We ran rev-vdW-DF2 on PdSiS<sub>3</sub> (Pmma, orthorhombic) and found that its cell volume V is 212.8 Å³ and its number of formula units Z is 2. When InNi<sub>4</sub>Sb (C2/m, monoclinic) is calculated with r2SCAN+rVV10, the cell volume V (12 atoms) is 161.5 Å³ and the volume per atom is 13.46 Å³. When NbSrPSe<sub>2</sub> (P4/mmm, tetragonal) is calculated with PBEsol, the cell volume V is 122.3 Å³, the number of atoms in the cell is 5 and the volume per atom is 24.45 Å³. We ran r2SCAN on WZnCd<sub>2</sub>O<sub>6</sub> (P2<sub>1</sub>/c, monoclinic) and found that its cell volume V is 231.4 Å³, its number of atoms in the cell is 20 and its volume per atom is 11.57 Å³. We ran PBE+SOC on matlockite (PbFCl) and found that its cell volume V is 126.7 Å³ and its number of atoms in the cell is 6. We ran PBEsol on Mo<sub>3</sub>VN<sub>4</sub> (P-3m1, trigonal) and found that its cell volume V is 76.05 Å³ and its number of atoms in the cell is 8. We ran r2SCAN+rVV10 on InFr<sub>4</sub>SbCl<sub>12</sub> (P4/mmm, tetragonal) and found that its cell volume V is 567.5 Å³ and its number of formula units Z is 1. When Cs4Mg2Cd2AsP3 (Fmm2) is calculated with r2SCAN, the cell volume V is 1444 Å³, the number of formula units Z is 4 and the volume per atom is 30.07 Å³. When Sn<sub>2</sub>KCsSb<sub>2</sub> (P3m1, trigonal) is calculated with r2SCAN+rVV10, the cell volume V is 229.7 Å³ and the number of formula units Z is 1. We ran r2SCAN+rVV10 on Bi<sub>3</sub>Sn<sub>3</sub>Zr<sub>10</sub> (P-62m, hexagonal) and found that its cell volume V is 368.5 Å³ and its number of formula units Z is 1. We ran PBE on SnBr<sub>2</sub>Cl<sub>4</sub> (C222, orthorhombic) and found that its cell volume V (14 atoms) is 647.6 Å³ and its volume per atom is 46.26 Å³. When YAgTe2 (Pnma) is calculated with r2SCAN, the cell volume V (16 atoms) is 498.2 Å³ and the volume per atom is 31.14 Å³. When V2Pt3 (Immm) is calculated with PET-OMAD-S (machine-learned potential), the cell volume V (10 atoms) is 140.3 Å³. When Al<sub>4</sub>P<sub>3</sub>As (R3m, rhombohedral) is calculated with r2SCAN, the cell volume V (hexagonal axes) is 505.3 Å³, the number of formula units Z is 3 and the volume per atom is 21.05 Å³. When Ir<sub>3</sub>Pu<sub>5</sub> (I4/mcm, tetragonal) is calculated with r2SCAN, the cell volume V (32 atoms) is 717.4 Å³. When K2NiCl4 (I4/mmm) is calculated with r2SCAN, the cell volume V (14 atoms) is 359.4 Å³.